Calculated properties

Q: What does PBE0 give for Ca7MgF16 (space group F-43m) (no spin)?
A: The theoretical energy band gap is 10.02 eV.

Q: What does HSE06 give for rhombohedral Pb4CdSe3Te2 (space group R-3m)?
A: The theoretical energy band gap is 0.99 eV.

Q: What does HSE06 give for monoclinic La4Sn5Ge2 (space group P2/m)?
A: The theoretical energy band gap is 0.00 eV.

Task: estimate the OFR2 result for triclinic La2Y3PdPt (space group P-1).
Answer: theoretical energy band gap 0.00 eV